Crystal  Space group  Case  Theory  Remark  Result
CuHfSi  I4/mmm  -  r2SCAN  -  nearest neighbours (Cu–Si) 2.46 Å; nearest neighbours (Hf–Si) 2.70 Å
Zr(HPO3)2  P-3  -  r2SCAN+rVV10  -  rms displacement at 298 K (Zr, c) 0.140 Å; rms displacement at 298 K (Zr, perpendicular to c) 0.070 Å; rms displacement at 298 K (H, c) 0.138 Å; rms displacement at 298 K (H, perpendicular to c) 0.196 Å; rms displacement at 298 K (P, c) 0.114 Å; rms displacement at 298 K (P, perpendicular to c) 0.083 Å
CNbRuTa  P$\bar{6}$m2  -  r2SCAN+SOC  -  calculated band gap 0.00 eV
Ca3Al2P4  C2/c  -  HSE06 with spin–orbit coupling  -  undoped Seebeck coefficient with scattering by density of states (900 K) 676 μV/K
ordered Hf$_{0.5}$Zr$_{0.5}$O$_2$  P2$_1$  point defect Zr$_\text{i}$  r2SCAN with HSE06 band edges  further charges may be stable  transition level above valence band (+3/+2) 3.55 eV; transition level below conduction band (+3/+2) 2.15 eV; transition level above valence band (+2/+1) 3.73 eV; transition level below conduction band (+2/+1) 1.98 eV
Co$_3$Ga$_3$Ge  R$\bar{3}$m  -  r2SCAN  -  magnetic moment 0.24 μB per atom
Heusler AlCo$_2$V  -  -  r2SCAN+DMFT at 600 K with a fixed double counting, paramagnetic  -  paramagnet's gap by DMFT 0.0 eV; largest instantaneous local moment along one axis by DMFT 1.79 μB; paramagnet's largest lasting local moment along one axis by DMFT 0.50 μB
CsLiPbSe$_2$  C2/m  -  r2SCAN+rVV10  -  field gradient Vzz (Cs) -7.77 ×10²¹ V/m²; field gradient's asymmetry (Cs) 0.20; quadrupole coupling size (Cs) 0.644 MHz; highest NQR line (Cs) 0.138 MHz; field gradient Vzz (Li) 0.045 ×10²¹ V/m²; field gradient's asymmetry (Li) 0.95
YTeF  P4/nmm  -  r2SCAN+rVV10  -  mean on site force constant (Y) 115 N/m; mean on site force constant (Te) 116 N/m; mean on site force constant (F) 63 N/m
orthorhombic CeYSe₃  Cmcm  -  r2SCAN+rVV10  -  mean Bader basin volume (Ce) 21.1 Å³; mean Bader basin volume (Y) 14.9 Å³; mean Bader basin volume (Se) 32.9 Å³
Li$_2$N$_6$NaNb$_3$  C2/m  -  r2SCAN  -  energy above hull 50 meV/atom; cohesive energy 5.40 eV/atom; density 5.02 g/cm³
N2O  Pnma  -  r2SCAN+rVV10 shifted to the HSE06 gap  -  calculated onset above band gap 0.15 eV; onset of direct absorption at 10 per μm 7.75 eV; direct absorption at 589 nm 0.00 per μm; efficiency of an ideal solar cell 0.5 μm thick by direct absorption 0.0 %
CsRbCa2Sb2  P4mm  -  r2SCAN+rVV10  -  quadrupole coupling size (Rb) 1.50 MHz; highest NQR line (Rb) 0.751 MHz; field gradient Vzz (Ca) 1.65 ×10²¹ V/m²; field gradient's asymmetry (Ca) 0.05; quadrupole coupling size (Ca) 1.62 MHz; highest NQR line (Ca) 0.348 MHz
S$_3$SnTl$_4$  P4/ncc  -  r2SCAN+rVV10 shifted to the HSE06 gap  -  calculated onset above band gap 0.68 eV; onset of direct absorption at 10 per μm 1.89 eV; direct absorption at 589 nm 11 per μm; efficiency of an ideal solar cell 0.5 μm thick by direct absorption 15.6 %
BaF$_8$Hg$_2$  C2  -  r2SCAN  -  electron density of states mass 23 m_e; effective density of conduction states at 300 K 2.7e+21 per cm³; distance to the next conduction band of its spin 0.00 eV; hole mass 29 m_e; hole density of states mass 15 m_e; effective density of valence states at 300 K 1.5e+21 per cm³
AlAsO$_3$  R$\bar{3}$  scheme: MBD-FI, parts: layers  HSE06+MBD-FI  -  exfoliation energy in HSE06+MBD-FI 9.2 meV/Å²
BaCl$_2$Hg$_2$O$_2$  P4/mbm  -  r2SCAN  -  electronic permittivity 4.05; ionic permittivity 8.00; refractive index 2.01; birefringence 0.060; reflectance below the gap 0.113; electronic polarisability 18.5 Å³ per formula unit
GaNaO$_6$Si$_2$  C2/c  -  r2SCAN  -  elastic constant (C11) 226 GPa; elastic constant (C12) 77.0 GPa; elastic constant (C13) 68.4 GPa; elastic constant (C22) 217 GPa; elastic constant (C23) 84.3 GPa; elastic constant (C33) 289 GPa
Cd$_4$S$_2$SeTe  I$\bar{4}$2m  point defect V$_\text{S}$  r2SCAN+rVV10 with HSE06 band edges  further charges may be stable  zero phonon line (electron capture at charge +1) 0.99 eV; mean phonon energy (electron capture at charge +1) 12 meV; classical barrier to nonradiative capture (electron capture at charge +1) 0.02 eV
1T-HfSe$_2$  -  point defect Re$_\text{Hf}$, on 1 of 18 sublattice sites  r2SCAN  -  net spin moment of the cell 3 μB; largest spin moment on one atom 2.045 μB
MgMn$_4$O$_{22}$Si$_8$  P1  -  HSE06  -  calculated least direct gap 1.96 eV
Ti3Mn2Al3  Immm  -  r2SCAN  -  log moment slope with log volume 1.68; hydrostatic bulk modulus 96.9 GPa
B$_3$Ca$_4$DyO$_{10}$  Cm  calculated at 300 K  r2SCAN  -  median speed (heat carriers) 2.5 km/s
AlInO$_4$Zn  Cmcm  point defect V$_\text{Al}$  HSE06  -  transition level above valence band (+3/+2) 0.20 eV; transition level below conduction band (+3/+2) 3.14 eV; transition level above valence band (+2/+1) 0.66 eV; transition level below conduction band (+2/+1) 2.68 eV; transition level above valence band (+1/-2) 1.10 eV; transition level below conduction band (+1/-2) 2.23 eV
Ru$_4$ScSn$_6$  I$\bar{4}$2m  -  r2SCAN  -  nearest neighbours (Ru–Sn) 2.57 Å; nearest neighbours (Sc–Ru) 3.20 Å
AlBr$_5$ClLu  P1  -  LDA  doubtful: it includes the strain energy of another functional's geometry  energy of mixing from LuAlCl6 and LuAlBr6 in the C2 structure 0.543 meV/atom
Tl2AgUBr8  P2/m  -  r2SCAN+U  -  energy above hull 57 meV/atom; density 4.97 g/cm³
Ce$_2$NpRb$_2$S$_6$  C2/m  -  HSE06  -  calculated least direct gap 2.38 eV
RhCu2Zn  I-4m2  -  r2SCAN  -  absorption of a small sphere in water (400 to 700 nm) 17 μm²/μm³; absorption of a small sphere in water (700 to 1350 nm) 5.6 μm²/μm³
CaF$_6$SnV  P$\bar{3}$1c  -  r2SCAN+U  -  distance to the next valence band of its spin 0.00 eV; distance to the valence top of the other spin 2.38 eV
LiRbTe$_2$Zn  I$\bar{4}$m2  -  LDA  -  lowest optical phonon at the zone centre (negative if imaginary) 69.28 cm⁻¹
AgCuTiTe3  C2/m  -  r2SCAN+rVV10  -  nearest neighbours (Cu–Te) 2.58 Å; nearest neighbours (Ti–Te) 2.66 Å; nearest neighbours (Ag–Te) 2.73 Å